Task: estimate the r²SCAN result for K3Lu(PO4)2 (space group P21/m).
Answer: bulk elastic modulus 51 GPa

Task: estimate the PBE0 result for a vacant Ga site next to a H interstitial in monoclinic Ga2O3 (remark: v_Ga–H_i can rearrange into a lower defect; the host may rearrange around v_Ga(-2); v_Ga can rearrange into a lower defect).
Answer: binding energy of the complex (isolated defects minus complex) for Va_Ga^{-2} + H_i^{+1} -> (Va_Ga-H_i)^{-1} 2.32 eV

Q: What does r²SCAN give for Eu2SiO3Cl2 (space group I4/m)?
A: The elastic stiffness constant C16 is -5.0 GPa.

Q: What does HSE give for Ba2SrZr3O9 (space group P3m1)?
A: The theoretical E_gap is 4.79 eV.

Task: estimate the r²SCAN+rVV10 result for CsLaSeS (space group R3m).
Answer: electron DOS mass mde 1.4 m0, effective DOS Nc (T = 300 K) 4.1e+19 cm⁻³, energy difference between the first and second conduction bands 1.24 eV, hole effective mass 1.4 m0, density-of-states mass md* for holes 2.6 m0 and 300 K effective density of valence-band states NV 1e+20 cm⁻³

Q: What does GGA-PBEsol give for Cd3HgSSe2Te (space group Cm)?
A: The theoretical E_gap is 0.19 eV.

Q: What does r²SCAN+rVV10 give for CdCl2 (space group R-3m)?
A: The maximum phonon frequency is 245 cm^-1, the highest zone-centre LO frequency is 239 cm^-1, the ⟨ωph⟩ is 149 cm^-1, the Debye temperature from the mean phonon frequency is 286 K, the maximum phonon gap width Δω_max is 6 cm^-1 and the phonon zero-point energy EZP is 27.7 meV/atom.

Task: estimate the r²SCAN+U result for MnCrO3 (space group P-1).
Answer: bulk elastic modulus 202 GPa

Task: estimate the HSE12s result for Pt4Sn (space group I4/m).
Answer: lowest optical-branch frequency at the BZ center (negative for an imaginary mode) 85.62 cm^-1

Q: What does HISS give for WNbC2 (space group Pmm2)?
A: The atomic volume is 10.7 Å³/atom.

Q: What does r²SCAN give for CdBeS2 (space group Pna2_1)?
A: The max. EO coefficient rij is 1.77 pm/V, the largest EO figure of merit n³r is 22.2 pm/V and the highest n³r normalized by the relative permittivity in the field direction is 2.44 pm/V.

Q: What does r²SCAN give for CaLaCuS3 (space group Pnma)?
A: The mean energy of the filled sulfur 3p states measured from the valence band edge is -2.77 eV.

Task: estimate the r²SCAN result for InB3P4 (space group R3m) (under an applied pressure of 10 GPa).
Answer: average DOS within approximately ±0.2 eV of the Fermi level 0.144 states/eV per atom

Q: What does r²SCAN give for BaCuZnSi2 (space group I-4m2)?
A: The ħω_p is 4.68 eV, the r.m.s. Fermi speed is 7.20 ×10⁵ m/s, the ρλ is 16.7 ×10⁻¹⁶ Ω m², the lowest plasma frequency ωp is 4.32 eV, the largest principal plasma frequency is 4.85 eV and the product of bulk resistivity and mean free path (ρ0λ) along the optimal axis is 16.4 ×10⁻¹⁶ Ω m².

Q: What does r²SCAN give for ZrInGa2 (space group P4/mmm)?
A: The perceptual lightness L* is 81, the CIE 1976 a* coordinate is -1, the CIE b* is 0.00 and the chroma in the CIE L*a*b* colour space is 1.

Task: estimate the optB88-vdW result for a 2D sheet of ordered MoSe1.5Te0.5 (space group C2/m) (2-layer).
Answer: cleavage energy Ecl 0.40 J/m2

Q: What does r²SCAN give for Lu5Sn3O (space group P6_3/mcm)?
A: The unscreened Drude ħω_p is 2.00 eV, the lowest principal unscreened plasma frequency is 1.86 eV, the first (lowest) plasmon energy is 14.65 eV, the fraction of incident sunlight absorbed by an opaque specimen is 53 %, the visible light transmittance of a 10 nm film is 26 % and the width of the hyperbolic region is 0.00 eV.

Q: What does GGA-PBEsol give for SnGe5SeTe5 (space group Cm) (remark: doubtful)?
A: The direction-averaged hole mass mh (harmonic mean) is 0.133 m0.

Q: What does r²SCAN+rVV10 give for YIrBi (space group F-43m)?
A: The Bi 6p PDOS per atom integrated over occupied states is 3.4 and the occupied Bi 6p band center relative to the Fermi level is -3.03 eV.

Task: estimate the GGA-PBEsol result for FeIrCu2 (space group P4mm) (remark: not the ground state).
Answer: bulk elastic modulus 174 GPa

Q: What does r²SCAN give for Li7Ge2 (space group Cmmm)?
A: The ħω_p is 2.47 eV, the r.m.s. Fermi speed is 5.71 ×10⁵ m/s, the ρλ is 49.5 ×10⁻¹⁶ Ω m², the lowest plasma frequency ωp is 1.18 eV, the largest principal plasma frequency is 3.57 eV and the product of bulk resistivity and mean free path (ρ0λ) along the optimal axis is 26.0 ×10⁻¹⁶ Ω m².

Task: estimate the r²SCAN result for MgHg2WN4 (space group I-42m).
Answer: lowest optical-branch frequency at the BZ center (negative for an imaginary mode) 38.81 cm^-1

Q: What does r²SCAN+rVV10 give for a MgAl2O4(100)/Te(10-10) stack?
A: The minimum interfacial distance is 2.70 angstrom.

Task: estimate the GGA-PBEsol result for the (001) surface of Ba2ScO4 (space group I4/mmm) (13.2 Å film).
Answer: average DOS within approximately ±0.2 eV of the Fermi level 1.190 states/eV per atom

Q: What does r²SCAN give for Sc3AgZn8 (space group R3m)?
A: The density of states at the Fermi energy is 0.47 per eV per atom.

Task: estimate the HSE result for W replacing Al in glassy Al20La20O60 (mean across sites) (remark: this method failed its lab check; a learned potential made the glass).
Answer: transition level ε(0/−1) measured from the VBM 4.18 eV, transition level ε(0/−1) measured down from the CBM 1.09 eV, transition level ε(+2/0) measured from the VBM 3.38 eV and transition level ε(+2/0) measured down from the CBM 1.89 eV

Task: estimate the r²SCAN+U result for Gd2W4O15 (space group P2_1/c).
Answer: shear modulus 28 GPa and Young modulus 71 GPa

Task: estimate the r²SCAN+rVV10 result for CrNbS5 (space group P2_1/m).
Answer: elastic stiffness constant C11 66.3 GPa, elastic stiffness constant C12 26.3 GPa, elastic stiffness constant C13 15.9 GPa, elastic stiffness constant C22 155 GPa, elastic stiffness constant C23 15.4 GPa and elastic stiffness constant C33 93.2 GPa

Q: What does r²SCAN+rVV10 with HSE06 band edges give for a film of PbS(100) on Ba2ZrO4(001)?
A: The VBM of PbS relative to Ba2ZrO4 is 2.60 eV and the CBM of PbS relative to Ba2ZrO4 is -1.57 eV.

Task: estimate the r²SCAN+rVV10 result for C15H9F3O2 (space group P2_1).
Answer: b-axis electron effective mass 30 m0 and me* at 6° from a 37 m0

Task: estimate the r²SCAN result for LiPdCd (space group P3m1).
Answer: perceptual lightness L* 81, CIE 1976 a* coordinate -1, CIE b* 5 and chroma in the CIE L*a*b* colour space 5

Task: estimate the r²SCAN result for PrRu3B2 (space group P6/mmm).
Answer: shear modulus 108 GPa, Young modulus 279 GPa, Poisson's coefficient ν 0.29, density 9.54 g/cm³, inverse volume compressibility 227 GPa and A^U 0.03